First-principles data

When C₉H₂₁P (P1̄, #2) is calculated with r2SCAN+rVV10 shifted to the HSE06 gap, the direct absorption onset at α = 1 μm⁻¹ is 5.85 eV, the calculated absorption onset energy minus bandgap is 0.24 eV, the direct absorption onset at α = 10 μm⁻¹ is 5.92 eV, the 589 nm absorption coefficient due to k-conserving transitions is 0.00 per μm and the ideal solar cell efficiency for a 0.5 μm thick absorber with direct absorption only is 0.0 %.
We ran r2SCAN+U shifted to the HSE06 gap on BaMgMnF7 (P21/c) and found that its direct absorption onset at α = 1 μm⁻¹ is 3.74 eV, its calculated absorption onset energy minus bandgap is 0.14 eV, its direct absorption onset at α = 10 μm⁻¹ is 6.74 eV, its 589 nm absorption coefficient due to k-conserving transitions is 0.00 per μm and its ideal solar cell efficiency for a 0.5 μm thick absorber with direct absorption only is 0.4 %.